| Crystal | Symmetry | Method | Calculated band gap in one spin channel [eV] |
|---|---|---|---|
| tetragonal Ba4MnP4 | P42/nmc | HSE06 | 1.49 |
| monoclinic Ca2ScHfO6 | P21/c | HSE06 | 6.70 |
| cubic Tl3CrSe4 | I-43m | HSE06 | 2.40 |
| Ca3BiMn4O12 | Pm | HSE06 | 3.32 |